formula & symmetry & method & net moment [μB/atom] \\
\hline
ordered In0.75Ga1.25O3 & Ia-3d & HSE06 hybrid DFT & 0.00 \\
USnTe4 & Cmc21 & r2SCAN+rVV10 & 0.33 \\
SiTe3O8 & Ia-3 & HSE06 hybrid DFT & 0.00 \\
Si7Se12S2 & I-4 & HSE06 hybrid DFT & 0.00 \\